Calculated properties

Calculations on BaScAl [I4/mmm] with r²SCAN (remark: without LO-TO splitting) yield a maximum zone-center phonon frequency (no LO-TO splitting) of 249 cm⁻¹.
With GGA-PBEsol, we obtain for tetragonal CuIn3P2S2 [P-4m2] (remark: without LO-TO splitting) a maximum zone-center phonon frequency (no LO-TO splitting) of 335 cm⁻¹.
Calculations on TaSb4 [C2/c] with r²SCAN (remark: without LO-TO splitting) yield a maximum zone-center phonon frequency (no LO-TO splitting) of 198 cm⁻¹.
With PET-OMat-S (machine-learned potential), we obtain for tetragonal As2CaOs2 [I4/mmm] (remark: without LO-TO splitting) a maximum zone-center phonon frequency (no LO-TO splitting) of 254 cm⁻¹.
With GGA-PBEsol, we obtain for InGa2B2P5 [R3m] (remark: without LO-TO splitting) a maximum zone-center phonon frequency (no LO-TO splitting) of 718 cm⁻¹.
Calculations on monoclinic As3CuO8 [C2/m] with r²SCAN (remark: without LO-TO splitting) yield a maximum zone-center phonon frequency (no LO-TO splitting) of 941 cm⁻¹.
Calculations on spinel Co3Se4 [Fd-3m] with GGA-PBEsol (remark: without LO-TO splitting) yield a maximum zone-center phonon frequency (no LO-TO splitting) of 296 cm⁻¹.
With PET-MAD-S 1.6 (machine-learned potential), we obtain for orthorhombic Br2CaClK [Cmcm] (remark: without LO-TO splitting) a maximum zone-center phonon frequency (no LO-TO splitting) of 244 cm⁻¹.